{"compound": "monoclinic P2S7ScTl2", "space_group": "C2, monoclinic", "method": "r2SCAN+rVV10", "distance to the convex hull [meV per atom]": 0.0, "cohesion energy [eV per atom]": 3.94, "ρ [g/cm3]": 4.26, "ΔHf (incl. SOC) [eV per atom]": -0.788}
{"compound": "monoclinic Br6MgMnTl2", "space_group": "P21/c, monoclinic", "method": "r2SCAN+U+rVV10", "distance to the convex hull [meV per atom]": 35, "ρ [g/cm3]": 5.61, "ΔHf (incl. SOC) [eV per atom]": -1.217}
{"compound": "Rb2CeNpN4", "space_group": "P2/m", "method": "r²SCAN", "distance to the convex hull [meV per atom]": 0.0, "cohesion energy [eV per atom]": 4.65, "ρ [g/cm3]": 6.85, "ΔHf (incl. SOC) [eV per atom]": -1.054}
{"compound": "ZnFeNpO6", "space_group": "P-31c", "method": "r2SCAN+U", "distance to the convex hull [meV per atom]": 159, "ρ [g/cm3]": 7.30}